Computed values

Calculations on orthorhombic CrCl$_{2}$F (Immm) with r²SCAN+U+rVV10 yield an interlayer slip barrier per unit area of 4.53 meV/Å^2 and a sliding barrier ΔE$_{slide}$ (larger value if there are two inequivalent gaps) of 4.53 meV/Å^2.

Calculations on HgTa2S4 (R32) with r²SCAN+rVV10 yield an interlayer slip barrier per unit area of 0.27 meV/Å^2 and a sliding barrier ΔE$_{slide}$ (larger value if there are two inequivalent gaps) of 0.27 meV/Å^2.

Calculations on rhombohedral La$_{4}$Ru$_{2}$Cl (R$\bar{3}$m) with r²SCAN+rVV10 yield an interlayer slip barrier per unit area of 4.60 meV/Å^2 and a sliding barrier ΔE$_{slide}$ (larger value if there are two inequivalent gaps) of 4.60 meV/Å^2.

With vdW-DF3-opt2, we obtain for monoclinic ordered PbSnSe$_{1.8}$S$_{0.2}$ (Cm) an interlayer slip barrier per unit area of 2.01 meV/Å^2.